Computed values

According to r2SCAN, Sc3HfZr4 [Pmn21] has a shear modulus μ of 43.1 GPa, a Young's modulus E of 110 GPa, a lateral contraction ratio ν of 0.27, a ρ of 5.96 g/cc, a bulk modulus of elasticity of 80.2 GPa and an A^U of 0.03.
At the r2SCAN level, In2BP3 [#119] shows an average volume per atom of 20 Å³/atom.
According to r2SCAN, BaZnIn3 [I4mm] has an unscreened Drude ħω_p of 4.94 eV, an unscreened plasma energy (minimum over polarisation directions) of 3.93 eV, a position of the lowest plasmon resonance of 10.62 eV, a plasmonic quality factor −ε1/ε2 at 633 nm of 0.10, a solar absorptance αs (opaque) of 39 % and a T_vis of a 10 nm film of 20 %.
According to r²SCAN+rVV10, strontium tin selenide (SrSn4Se8) [#166] (T/K = 300) has a median heat-carrier speed in the least thermally conductive direction of 1.0 km/s and a median heat-carrier lifetime in the least thermally conductive direction of 16 ps.
At the PBEsol level, BaMgPH [P63mc] (-1% biaxial strain in the (0001) plane) shows a minimum optical phonon frequency ω_min at the Γ point (imaginary modes negative) of 68.94 cm^-1, an average high-frequency dielectric constant of 7.141 and a directionally averaged long-wavelength refractive index of 2.672.
According to r2SCAN, LiLaC2O6 [#15] has a mean vibrational wavenumber of the Li sublattice of 445 cm^-1, a mean vibrational wavenumber of the La sublattice of 132 cm^-1, a mean vibrational wavenumber of the C sublattice of 1012 cm^-1 and a mean vibrational wavenumber of the O sublattice of 504 cm^-1.
According to r2SCAN, Zr2AgIn intermetallic [#123] has a mean E_vac for a set of vacancies of 1.71 eV.
At the r²SCAN+U level, sodium bismuth copper fluoride (NaBiCu2F8) [#97] shows an average QTAIM atomic volume of Na of 8.0 Å³, an average QTAIM atomic volume of Bi of 15.7 Å³, an average QTAIM atomic volume of Cu of 10.2 Å³ and an average QTAIM atomic volume of F of 13.6 Å³.
According to r²SCAN+rVV10, melt-quenched amorphous Zr0.44La0.22Si0.2Hf0.14Ox (remark: a learned potential made the glass) has a constant-volume specific heat (harmonic approximation, 100 K) of 0.168 kJ/(kg K), a constant-volume specific heat (harmonic approximation, 150 K) of 0.253 kJ/(kg K), a constant-volume specific heat (harmonic approximation, 200 K) of 0.319 kJ/(kg K), a constant-volume specific heat (harmonic approximation, 250 K) of 0.368 kJ/(kg K), a constant-volume specific heat (harmonic approximation, 300 K) of 0.405 kJ/(kg K) and a constant-volume specific heat (harmonic approximation, 400 K) of 0.453 kJ/(kg K).
At the r2SCAN level, tantalum niobium antimonide (Ta2NbSb) [#131] shows an average QTAIM atomic volume of Ta of 17.3 Å³, an average QTAIM atomic volume of Nb of 16.2 Å³ and an average QTAIM atomic volume of Sb of 22.5 Å³.
At the HSE06+SOC level, free holes in GaSbO4 [#65] shows a thermopower at 900 K for a doping level of 1e+18 cm⁻³ of 699 μV K⁻¹, a thermopower at 900 K for a doping level of 1e+19 cm⁻³ of 502 μV K⁻¹, a thermopower at 900 K for a doping level of 1e+20 cm⁻³ of 307 μV K⁻¹ and a thermopower at 900 K for a doping level of 1e+21 cm⁻³ of 142 μV K⁻¹.
According to r2SCAN, Ba2CaPt4Ga3 intermetallic [#115] has a 450 nm reflectance of 37 %, a 550 nm reflectance of 49 %, a 633 nm reflectance of 54 % and a 650 nm reflectance of 54 %.
At the GFN1-xTB (tight binding) level, Pt2TiS2Se4 [#156] (remark: doubtful: it relaxed to a cell whose proportions differ from the given one's by over 8%; without LO-TO splitting) shows a highest optical phonon frequency at Γ of 272 cm^-1.
At the HSE06 level, lanthanum magnesium oxide (La2MgO4) [#64] shows a net magnetization of 0.0 μ_B/atom.
According to r2SCAN, barium yttrium chromium nitride (BaY2CrN4) [#63] has a calculated VBM–CBM gap of 0.0 eV.
At the HSE06 level, Co2SbPO6 [#63] (remark: not the ground state) shows a calculated VBM–CBM gap of 4.2 eV.
At the r²SCAN+rVV10 level, SrInSe2 [P1] shows an average volume per atom of 31 Å³/atom.
At the r2SCAN level, Heusler AlCrFe2 shows an unscreened Drude ħω_p of 3.47 eV, a position of the lowest plasmon resonance of 18.16 eV, a solar absorptance αs (opaque) of 40 %, a T_vis of a 10 nm film of 19 % and an average interband ε₂ between 800 and 2500 nm of 40.
At the r2SCAN level, ZnY4PSe2 [#10] shows an Y 4d partial density of states at the Fermi level per eV per Y atom of 0.84, a Zn 3d partial density of states at the Fermi level per eV per Zn atom of 0.011, a P 3p partial density of states at the Fermi level per eV per P atom of 0.12 and a Se 4p partial density of states at the Fermi level per eV per Se atom of 0.10.
At the r2SCAN level, WRhPd intermetallic [#63] shows an interband ε2 at 0.5 eV of 50, an interband ε2 at 0.75 eV of 47, an interband ε2 at 1 eV of 41, an interband ε2 at 1.25 eV of 35, an interband ε2 at 1.5 eV of 32 and an interband ε2 at 2 eV of 32.
According to r²SCAN+rVV10, melt-quenched amorphous ZrTeOx (Zr:Te = 39:61) (remark: a learned potential made the glass) has a mass density of 5.25 g/cc.
At the strained cells' stresses (r²SCAN+rVV10) level, zirconium tin selenide (ZrSn2Se4) [#55] shows an AMSET input longitudinal modulus of 37 GPa.
At the HSE06 level, Ga2AlBAs4 [P3m1] shows a polycrystalline transverse sound velocity of 3.283 km/s and a Debye temperature derived from elastic moduli of 395.5 K.
According to r2SCAN, NdMg [Pm-3m] has an average partial charge on neodymium by Bader partitioning of 0.59 e and an average partial charge on magnesium by Bader partitioning of -0.59 e.